CdLiCsTe₂ [No. 119] by HSE06 => cell volume V 345.8 Å³, number of atoms in the cell 10
Y₅As₄Te [No. 71] by r2SCAN+rVV10 => cell volume V 506.0 Å³, number of atoms in the cell 20, volume per atom 25.30 Å³
Ga₃Mg₆Li₂NaTe₁₂ [No. 1] by r2SCAN+rVV10 => cell volume V (Z = 1) 760.6 Å³
Lu₂NaCsTe₄ [No. 166] by r2SCAN+rVV10 => cell volume V (hexagonal axes) 807.1 Å³, number of formula units Z 3
ScMnGe [Pnma] by r2SCAN => cell volume V 209.0 Å³, number of formula units Z 4
CaPt [Cmcm] by r2SCAN => cell volume V (Z = 4) 182.0 Å³, volume per atom 22.75 Å³
CuPSe [Pnma] by r2SCAN => cell volume V 232.1 Å³, number of atoms in the cell 12
InGa5B2P8 [R3m] by GFN1-xTB (tight binding) => cell volume V (hexagonal axes) 971.4 Å³, number of formula units Z 3, volume per atom 20.24 Å³
CdLiPS₄ [No. 82] by HSE06 => cell volume V 332.4 Å³, number of formula units Z 2
Li₂Na₂Cs₄Te₃Se [No. 42] by PBEsol => cell volume V 1690 Å³, number of formula units Z 4, volume per atom 35.20 Å³
RuTaO₄ [No. 47] by r2SCAN => cell volume V (Z = 2) 135.0 Å³
Bi2MgO6 [P42/mnm] by r2SCAN+rVV10 => cell volume V (18 atoms) 226.8 Å³
YScCu [P4/nmm] by HSE06 => cell volume V 138.9 Å³, number of formula units Z 2
NbInBr₅ [No. 74] by PBEsol => cell volume V (Z = 4) 1028 Å³
Ta₃NaAg₂O₉ [No. 164] by r2SCAN => cell volume V 185.3 Å³, number of atoms in the cell 15, volume per atom 12.36 Å³
NiPt [C2/m] by PET-OMat-S (machine-learned potential) => cell volume V 53.27 Å³, number of atoms in the cell 4